Simulation summary

| Formula | Space group | System | Functional | Result |
|---|---|---|---|---|
| monoclinic Gd3B2O6F3 | C2/c, monoclinic | - | HSE06 hybrid DFT | high-frequency dielectric constant 3.12; refractive index n 1.77; birefringence 0.051; sub-bandgap reflectance 0.077; electronic polarizability αe 16.0 Å³ per formula unit |
| monoclinic Nb2PdSe6 | C2/m, monoclinic | +0.75% biaxial strain in the (100) plane | r2SCAN+D3(BJ) | lattice parameter a 13.30 angstrom; unit-cell parameter b 3.564 angstrom; c 8.679 angstrom; density ρ 6.425 g/cm³; average nearest-neighbor distance 2.547 angstrom; smallest first-neighbour distance of niobium 2.579 angstrom |